Crystal & Space group & System & Functional & Remark & κ$_{L}$ ∥ a (within one 100 nm grain) [W/m-K] & b-axis κ$_{ph}$ within one 100 nm crystallite [W/m-K] & Single-grain lattice thermal conductivity κ$_{l}$ (c axis, 100 nm grain) [W/m-K] \\
\hline
CaCl2-type calcium bromide & - & at 300 K & r2SCAN+rVV10 & - & 1.2 & 1.4 & 1.4 \\
tetragonal Pd$_{21}$Ge$_{8}$ & I4$_{1}$/a, No. 88 & at 300 K & r2SCAN & metallic, and in good metals electrons carry most of the heat; the lattice part leaves out scattering by electrons, so may be too high & 0.82 & 0.82 & 0.76 \\
Zn2CoO4 & P4122 & at 600 K & r2SCAN+U & - & 3.5 & 3.5 & 3.8 \\
rhombohedral KYTe$_{2}$ & R$\bar{3}$m, No. 166 & at 300 K & r2SCAN+rVV10 & - & 3.4 & 3.4 & 1.9 \\
BaCaZnP2 & Cmc21 & at 300 K & r2SCAN+rVV10 & - & 3.1 & 0.95 & 1.4 \\
Pt2GaCrO8 & Cmmm & at 600 K & r2SCAN & metallic, and in good metals electrons carry most of the heat; the lattice part leaves out scattering by electrons, so may be too high & 7.8 & 6.1 & 15 \\
monoclinic ZnMnO(PO$_{4}$) & C2/c, No. 15 & at 300 K & r2SCAN+U & - & 2.0 & 1.4 & 2.0 \\
tapiolite iron(II) tantalate & - & at 600 K & r2SCAN+U & - & 3.1 & 3.1 & 2.5 \\